Calculated properties

crystal	space group	method	result
monoclinic Ca<sub>2</sub>Ir<sub>2</sub>InGe<sub>3</sub>	Cm	r2SCAN meta-GGA	cell volume V (Z = 2) 315.4 Å³; volume per atom 19.71 Å³
monoclinic Sc<sub>6</sub>Te<sub>3</sub>S<sub>2</sub>	C2	DFT (PBEsol)	conventional cell volume (Z = 2) 497.6 Å³
trigonal Nb<sub>6</sub>Mn<sub>6</sub>Ge<sub>3</sub>SiBAs	P3	r2SCAN meta-GGA	cell volume V (18 atoms) 263.0 Å³; volume per atom 14.61 Å³
rhombohedral ordered Rb<sub>1.5</sub>K<sub>1.5</sub>AgO	R-3m	r2SCAN+rVV10	unit cell volume (hexagonal axes) 937.2 Å³; number of atoms in the cell 30